DFT results

Compound & Space group & Theory & Result \\
\hline
In$_{2}$TeSe & R3m & PBE+D3(BJ) & volume of the conventional unit cell (hexagonal axes) 382.7 Å³; number of formula units Z 3 \\
LiCa$_{2}$AgI$_{6}$ & R3 & DFT (r2SCAN) & cell volume V (hexagonal axes) 1090 Å³; number of atoms in the cell 30 \\
rock salt AgF & - & B3LYP & unit cell volume 129.1 Å³; number of atoms in the cell 8 \\
CuNbI$_{6}$ & P$\bar{1}$ & r²SCAN+rVV10 & cell volume 561.6 Å³; number of formula units Z 2 \\
LaFeSb$_{2}$ & P4/nmm & DFT (r2SCAN) & unit cell volume (8 atoms) 203.7 Å³; volume per atom 25.46 Å³ \\
HfZr3C2 & R-3m & DFT (r2SCAN) & unit cell volume (hexagonal axes) 614.2 Å³; number of formula units Z 6; volume per atom 17.06 Å³ \\
Hf$_{2}$BN & R$\bar{3}$m & DFT (r2SCAN) & volume of the unit cell (hexagonal axes, 12 atoms) 152.8 Å³ \\
Mg$_{3}$MnBr$_{8}$ & R$\bar{3}$m & r²SCAN+U+rVV10 & cell volume (hexagonal axes) 959.8 Å³; number of atoms in the cell 36 \\
PdPt$_{4}$Si & I4/mcm & DFT (r2SCAN) & unit-cell volume 709.9 Å³; number of formula units Z 8; volume per atom 14.79 Å³ \\
CaFI & P4/nmm & DFT (LDA) & unit cell volume (6 atoms) 132.7 Å³ \\
Mg$_{2}$PAs$_{3}$ & Cmc2$_{1}$ & DFT (PBEsol) & volume of the unit cell 580.3 Å³; number of formula units Z 4 \\
Ta$_{2}$MoPt & P4/mmm & hybrid DFT (HSE06) & volume of the unit cell (4 atoms) 66.34 Å³ \\